SrAgBi [P63/mmc]
functional: r2SCAN + spin-orbit coupling
remark: The undoped crystal's own electrons and holes change the coefficient by 10 μV/K or more up to 10¹⁹ per cm³ at 300 K, up to 10²⁰ at 600 K and up to 10²⁰ at 900 K, and the second set's often at heavier doping and lower temperature too. Those values, of which some even have their sign reversed, hang on the overlap, and on giving electrons and holes the same relaxation time. r2SCAN can close a real gap
intrinsic Seebeck coefficient at 300 K: -50 μV/K
intrinsic Seebeck coefficient at 600 K: -72 μV/K
intrinsic Seebeck coefficient at 900 K: -80 μV/K

AlGaAg2O4 [I-4]
functional: r2SCAN + spin-orbit coupling
remark: The undoped crystal's own electrons and holes change the coefficient by 10 μV/K or more up to 10¹⁸ per cm³ at 600 K and up to 10¹⁹ at 900 K, and the second set's often at heavier doping and lower temperature too. Those values, of which some even have their sign reversed, hang on the gap, and on giving electrons and holes the same relaxation time. r2SCAN usually makes a gap too narrow. HSE06 gives these bands a gap of 1.95 eV
a-axis Seebeck coefficient α_a (undoped, T = 600 K): -504 μV/K
a-axis Seebeck coefficient α_a (undoped, T = 900 K): -351 μV/K
Seebeck tensor component S_cc at 600 K without doping: -639 μV/K
Seebeck tensor component S_cc at 900 K without doping: -423 μV/K

Pt2PdSrO6 [Cmmm]
functional: r2SCAN + spin-orbit coupling
remark: The undoped crystal's own electrons and holes change the coefficient by 10 μV/K or more up to 10¹⁸ per cm³ at 300 K, up to 10²⁰ at 600 K and up to 10²⁰ at 900 K, and the second set's often at heavier doping and lower temperature too. Those values hang on the gap, and on giving electrons and holes the same relaxation time. r2SCAN usually makes a gap too narrow. HSE06 gives these bands a gap of 1.67 eV
Seebeck tensor component S_cc at 300 K without doping: 160 μV/K
Seebeck tensor component S_cc at 600 K without doping: 90 μV/K
Seebeck tensor component S_cc at 900 K without doping: 27 μV/K

Sb2AsSe2 [C2/m]
functional: r2SCAN + spin-orbit coupling
remark: The undoped crystal's own electrons and holes change the coefficient by 10 μV/K or more up to 10¹⁹ per cm³ at 300 K, up to 10¹⁹ at 600 K and up to 10²⁰ at 900 K, and the second set's often at heavier doping and lower temperature too. Those values, of which some even have their sign reversed, hang on the gap, and on giving electrons and holes the same relaxation time. r2SCAN usually makes a gap too narrow. HSE06 gives these bands a gap of 0.29 eV
intrinsic Seebeck coefficient at 300 K: -132 μV/K
intrinsic Seebeck coefficient at 600 K: -94 μV/K
intrinsic Seebeck coefficient at 900 K: -79 μV/K

Ga2MgTe4 [I-4]
functional: HSE06 + spin-orbit coupling
intrinsic Seebeck coefficient at 900 K: -164 μV/K

hexagonal CdTe
functional: HSE06 + spin-orbit coupling
intrinsic Seebeck coefficient at 900 K: -532 μV/K

Ca4Cu3Zn2P5 [P63/mmc]
functional: r2SCAN + spin-orbit coupling
remark: The undoped crystal's own electrons and holes change the coefficient by 10 μV/K or more up to 10¹⁹ per cm³ at 300 K, up to 10¹⁹ at 600 K and up to 10²⁰ at 900 K, and the second set's often at heavier doping and lower temperature too. Those values hang on the gap, and on giving electrons and holes the same relaxation time. r2SCAN usually makes a gap too narrow. HSE06 gives these bands a gap of 0.59 eV
a-axis Seebeck coefficient α_a (undoped, T = 300 K): 127 μV/K
a-axis Seebeck coefficient α_a (undoped, T = 600 K): 86 μV/K
a-axis Seebeck coefficient α_a (undoped, T = 900 K): 67 μV/K

Cu3KSe2 [C2/m]
functional: r2SCAN + spin-orbit coupling
remark: The undoped crystal's own electrons and holes change the coefficient by 10 μV/K or more up to 10¹⁹ per cm³ at 600 K and up to 10²⁰ at 900 K, and the second set's often at heavier doping and lower temperature too. Those values, of which some even have their sign reversed, hang on the gap, and on giving electrons and holes the same relaxation time. r2SCAN usually makes a gap too narrow. HSE06 gives these bands a gap of 1.02 eV
Seebeck coefficient S of the undoped material in its most conductive direction at 300 K: 111 μV/K
Seebeck coefficient S of the undoped material in its most conductive direction at 600 K: 111 μV/K
Seebeck coefficient S of the undoped material in its most conductive direction at 900 K: -289 μV/K
zero-doping Seebeck coefficient at 300 K in the second most conductive principal direction: -660 μV/K
zero-doping Seebeck coefficient at 600 K in the second most conductive principal direction: -373 μV/K
zero-doping Seebeck coefficient at 900 K in the second most conductive principal direction: 118 μV/K